PBEsol gives AgBS2 (space group C2/c) a lowest Γ-point phonon frequency excluding acoustic modes (imaginary reported as negative) of 48.22 cm-1.
rVV10 predicts that TiPt2S3Se3 (space group P3m1) (on the lattice of HfPt2S3Se3) has a lowest Γ-point phonon frequency excluding acoustic modes (imaginary reported as negative) of 24.06 cm-1.